Within r2SCAN+rVV10, W2MoSe3S3 (space group Cmc21) is found to have a total magnetic moment per formula unit of 0.00 μB.
LuCu3S3 (space group C2/m) was studied in PBE, where its total magnetic moment per formula unit equals 0.00 μB.
EuCu2Si2 (space group I4/mmm) was studied in rMS-RPBEl (remark: other calculations of this phase find no net moment), where its total magnetic moment per formula unit equals 6.73 μB.
ZnHf₃N (space group #63) was studied in r2SCAN+rVV10, where its total magnetic moment per formula unit equals 0.00 μB.
Within LDA, SnGa₂Te (space group #122) is found to have a total magnetic moment per formula unit of 0.00 μB.
Within r2SCAN+rVV10, SnLi₂SiSe₄ (space group #121) is found to have a total magnetic moment per formula unit of 0.00 μB.
Within r2SCAN+rVV10, Al2TeSe2 (space group I41md) is found to have a total magnetic moment per formula unit of 0.00 μB.
SnAg₂Te₂ (space group #164) was studied in HSEsol, where its total magnetic moment per formula unit equals 0.00 μB.
Within rev-vdW-DF2, GaCl (space group #63) is found to have a total magnetic moment per formula unit of 0.00 μB.
CoBa₂O₄ (space group #62) was studied in r²SCAN, where its total magnetic moment per formula unit equals 0.00 μB.
Within PBEsol, SnLa₂Sb₂Se₃ (space group #129) is found to have a total magnetic moment per formula unit of 0.00 μB.
Ca2InSn (space group Amm2) was studied in r²SCAN, where its total magnetic moment per formula unit equals 0.00 μB.
Within r²SCAN, MoBaTeO₅F₂ (space group #14) is found to have a total magnetic moment per formula unit of 0.00 μB.
Within r2SCAN+rVV10, Al₂RhLi (space group #225) is found to have a total magnetic moment per formula unit of 0.00 μB.
Within r²SCAN, Sn₃Fe₁₂Sb (space group #187) is found to have a total magnetic moment per formula unit of 32.10 μB.
Within r2SCAN+U, AgFeF4 (space group Cmcm) is found to have a total magnetic moment per formula unit of 0.00 μB.
Within r2SCANh, SnCu₈Ge₇O₈N₈ (space group #8) is found to have a total magnetic moment per formula unit of 0.00 μB.
Eu2ZnP2 (space group Cmc21) was studied in PBE+U, where its total magnetic moment per formula unit equals 14.0 μB.
Within HSEsol, cristobalite-like GeSe₂ (space group #122) is found to have a total magnetic moment per formula unit of 0.00 μB.
OsSi4P4 (space group P1) was studied in r2SCAN+rVV10, where its total magnetic moment per formula unit equals 0.00 μB.
CdCuSi₃As₅ (space group #1) was studied in HSE06, where its total magnetic moment per formula unit equals 0.00 μB.
MnRuTe₄ (space group #10) was studied in rVV10 (remark: other calculations of this phase find no net moment), where its total magnetic moment per formula unit equals 2.91 μB.
Within r2SCAN+rVV10, TcKF₅ (space group #15) is found to have a total magnetic moment per formula unit of 0.00 μB.
CoCu (space group #156) was studied in r²SCAN, where its total magnetic moment per formula unit equals 1.79 μB.